DFT results

r2SCAN+U run on VCaP4O12 [No. 15], at T = 300 K finished: isochoric heat capacity = 2.00 MJ/(m³ K)
r²SCAN run on SrSO4 [No. 14], at T = 300 K finished: isochoric heat capacity = 2.09 MJ/(m³ K)
r²SCAN run on NbP4O12 [C2/c], at 600 K finished: isochoric heat capacity = 2.64 MJ/(m³ K)
r²SCAN run on W4Gd2O15 [No. 14], at T = 300 K finished: isochoric heat capacity = 1.90 MJ/(m³ K)